With G0W0 with the Wannier-Mott model (from r2SCAN), we obtain for AgMg2InSe4 (Pmn2_1, No. 31) (remark: with the binding by the Wannier-Mott model) a calculated optical band gap (G0W0-BSE) of 2.59 eV and a lowest G₀W₀-BSE excitation energy at Q = 0 of 2.59 eV.